Simulation summary

According to GGA-PBEsol, Au3Sn6Bi2Sb in C2/m has a volume of the unit cell (24 atoms) of 619.1 Å³ and a volume per atom of 25.80 Å³.
According to r²SCAN, Sc4Ni2IrCu in R-3m has a volume of the unit cell (hexagonal axes) of 389.5 Å³, a number of atoms in the cell of 24 and a volume per atom of 16.23 Å³.
At the vdW-DF2 level, Mg2AgF5 in Cmcm shows a unit cell volume of 422.5 Å³ and a number of atoms in the cell of 32.
At the MACE-MPA-0 (machine-learned potential) level, MgCdSe2 in I-42d shows a cell volume V of 457.3 Å³ and a number of atoms in the cell of 16.